DFT results

| Compound | Symmetry | Case | Theory | Result | lab value |
|---|---|---|---|---|---|
| P4/nmm SrTiN2(001) on I41/amd TaBO4(110) | - | - | r2SCAN+rVV10 with HSE06 band edges | hole barrier from SrTiN2 into TaBO4 4.28 eV; electron barrier from TaBO4 into SrTiN2 0.91 eV | - |
| Ag3PS4 | Pmn2_1, no. 31 | substitutional Ni impurity at the Ag site (NiAg), 4b site (0.22, 0.3, 0.45) | r2SCAN with HSE06 band edges | number of unpaired spins in charge state +1 2; number of unpaired spins in charge state 0 1; number of unpaired spins in charge state -1 0.00 | - |
| Cs3Bi2I6Cl3 | P-3m1, no. 164 | after r2SCAN+rVV10 structural relaxation | r2SCANh | theoretical band-gap energy 2.76 eV | optical gap = 2.07 eV |
| Zr3SiSe | Cmcm | +0.8% biaxial strain in the (001) plane | DFT (PBEsol) | softest optical mode frequency at q = 0 (negative if unstable) 78.17 1/cm | - |